Computed values

Within r2SCAN meta-GGA, K3PuSi2O7 (Cmcm) is found to have an electron effective mass m_e* along the a direction of 1.1 m0, a m_e*[010] of 1.4 m0 and an electron effective mass along [001] of 1.6 m0.
Within r2SCAN with HSE06 band edges, the Li interstitial (Li_i) in orthorhombic dithorium oxide phosphate (Cmce) (remark: further charges may be stable) is found to have a N_unpaired (q = +1) of 0.00 and a N_unpaired (q = 0) of 1.
Within r2SCAN meta-GGA, cubic NaCaAlH6 (F-43m) is found to have a conduction-band density-of-states effective mass of 1.2 m0, a N_C (300 K) of 3.2e+19 per cm³, an energy difference between the first and second conduction bands of 1.50 eV, a m_h* of 0.60 m0, a density of states effective mass of holes of 1.3 m0 and a valence-band effective DOS at 300 K of 3.7e+19 per cm³.
tetragonal Ti2CoB2 (P4/mbm) was studied in r2SCAN meta-GGA, where its Co quadrupolar coupling constant C_Q (absolute value) equals 36.7 MHz, its highest ν_NQR(Co) equals 7.86 MHz, its V_zz(B) equals 0.26 ×10²¹ V/m², its B-site field-gradient asymmetry parameter equals 0.69, its B quadrupolar coupling constant C_Q (absolute value) equals 0.259 MHz and its highest ν_NQR(B) equals 0.140 MHz.
orthorhombic Y6CoIn2 (Imm2) was studied in r2SCAN meta-GGA, where its orbital-resolved DOS at E_F for Y 4d (eV⁻¹ per Y atom) equals 0.51, its orbital-resolved DOS at E_F for Co 3d (eV⁻¹ per Co atom) equals 0.29, its orbital-resolved DOS at E_F for In 5s (eV⁻¹ per In atom) equals 0.017 and its orbital-resolved DOS at E_F for In 5p (eV⁻¹ per In atom) equals 0.22.
tetragonal Hf4Pd (I4/mmm) was studied in r2SCAN meta-GGA, where its formation energy equals -0.3 eV atom⁻¹.
Ca6PS4 (Cmcm) was studied in HSE06 hybrid DFT, where its theoretical energy band gap equals 0.2 eV.
P incorporated on the O sublattice (P_O) in ordered Hf0.5Zr0.5O2 (P21) (Wyck. 2a, frac. coords. 0.43 0.14 0.37) was studied in r2SCAN with HSE06 band edges (remark: further charges may be stable), where its ZPL (h⁺ capture at q = -1) equals 3.11 eV, its Franck-Condon shift d_FC for capture of a hole by a center of charge -1 equals 0.88 eV, its average phonon energy ⟨ħω⟩ for hole trapping at a defect of charge -1 equals 58 meV, its lower bound to the Huang-Rhys S factor for hole capture at a centre in charge state -1 equals 15.2, its classical energy barrier for hole capture by multiphonon emission at charge -1 equals 1.40 eV and its free-to-bound emission peak (radiative hole capture, initial q = -1) equals 2.23 eV.
Within r2SCAN with HSE06 band edges, a vacant B site (Va_B) in calcite-type indium orthoborate (at the allowed chemical potentials that minimize its formation energy) (remark: further charges may be stable) is found to have a defect formation energy with E_F halfway between the VBM and CBM of 4.85 eV.
hexagonal Ta2V3Ge (P63/mmc) was studied in r2SCAN+rVV10, where its V/N equals 15 Å³/atom.
rhombohedral KPdF6 (R-3m) was studied in r2SCAN meta-GGA, where its CIELAB lightness L* equals 27, its redness (a*) equals 19, its b* equals -12 and its C* value in CIELAB color space equals 22.
orthorhombic AgAsS (Pnma) (for T = 300 K) was studied in r2SCAN meta-GGA, where its third-order force as a percentage of the second-order force for classical thermal displacements equals 22, its percent 4-phonon contribution to τ⁻¹ of heat-carrying phonons equals 27 and its coherence contribution to lattice thermal conductivity in percent equals 13.